CaMnB2O6 (C2/c)
functional: DFT-r2SCAN
cell volume V (Z = 4): 346.0 Å³

As2 Co1 Rh1 (Pmn2<sub>1</sub>, orthorhombic)
functional: PET-OMat-S (machine-learned potential)
unit cell volume: 118.6 Å³
number of atoms in the cell: 8

RhPdNi2Ge2 (P4mm)
functional: DFT-r2SCAN
volume of the unit cell (6 atoms): 78.99 Å³

lanthanum scandate (LaScO<sub>3</sub>) (P3m1, trigonal)
functional: DFT-PBEsol
unit cell volume: 67.77 Å³
number of formula units Z: 1
volume per atom: 13.55 Å³

Fe2 N1 S3 (Pm, monoclinic)
functional: DFT-HSE06
cell volume: 72.74 Å³
number of formula units Z: 1

Mo1 Ta1 W1 (Fmm2, orthorhombic)
functional: EAM (force field)
conventional cell volume: 196.8 Å³
number of formula units Z: 4
volume per atom: 16.40 Å³

CsRb2AsO4 (I-42m)
functional: vdW-DF-cx
volume of the conventional unit cell (16 atoms): 351.7 Å³

Ag2SnSe2Te (Cmc21)
functional: DFT-PBEsol
cell volume: 687.0 Å³
number of atoms in the cell: 24
volume per atom: 28.63 Å³

Al5N2PAs2 (Cm)
functional: HISS+SOC
cell volume (20 atoms): 322.9 Å³

beta-lithium sulphate (P2<sub>1</sub>/c, monoclinic)
functional: r2SCAN+D3(BJ)
unit-cell volume (Z = 4): 318.2 Å³

Mg13ZnSe14 (P3m1)
functional: r2SCAN+rVV10
unit cell volume: 573.2 Å³
number of atoms in the cell: 28

As5 Ca4 Sn3 (Cm, monoclinic)
functional: DFT-HSE06
cell volume V: 599.8 Å³
number of formula units Z: 2